Calculated properties

| crystal | symmetry | method | cell volume (40 atoms) [Å³] |
|---|---|---|---|
| monoclinic CuMn2AlO6 | C2/c, no. 15 | r2SCAN+U | 430.4 |